Crystal, Space group, Theory, Remark, Result
Ti2Fe3Pt4, "C2/m, #12", HISS, -, net moment 9.49 μB/formula unit
InGaS3, "P3c1, #158", r²SCAN+rVV10, -, net moment per formula unit 0.00 μB
ThAu2InAl, "Pnma, #62", r2SCAN, -, total magnetic moment per formula unit 0.00 μB
Li2MnWO6, "R3, #146", r²SCAN+U, -, magnetic moment 0.00 μB per formula unit
Pt8Zn, "I4/mmm, #139", r2SCAN, -, magnetic moment 0.00 μB per formula unit
Al2TiV2O10, "P-1, #2", r²SCAN+U, -, total magnetic moment 0.00 μB per formula unit
antiperovskite Co3MgC, Pm-3m, HSEsol, other calculations of this phase find no net moment, net moment per formula unit 4.26 μB
MnCrGa2, Fm-3m, LDA, another spin order may be lower, magnetic moment 4.15 μB/formula unit
Ca3In2O6, Pmc21, r²SCANh, -, net moment 0.00 μB/formula unit
Ag2Ni2OF6, "Fd-3m, #227", PBE+U, -, net moment 0.00 μB/formula unit
half-Heusler MgCuSn, -, r2SCAN, -, net magnetic moment 0.00 μB/formula unit
BiNi2FeO6, "R3, #146", r²SCAN+U, -, total magnetic moment per formula unit 5.0 μB